Calculated properties

Task: estimate the PET-OMat-S (machine-learned potential) result for CdZn4S2Te3 in Cm.
Answer: K0 48 GPa

Task: estimate the DFT (r2SCAN) result for Ba4PdZn3 in Pmm2.
Answer: K0 20 GPa

Q: What does DFT (r2SCAN) give for Fe2ZnGa in P4/mmm?
A: The K0 is 139 GPa.

Q: What does DFT (r2SCAN) give for MgV2Rh3 in P4/mmm?
A: The K0 is 176 GPa.